Simulation summary

monoclinic Cu$_3$Co$_5$O$_8$ [C2/m, #12]
functional: PBE+U
calculated k-mesh bandgap (can be wider than the actual bandgap, values under 0.1 eV given as 0): 0.47 eV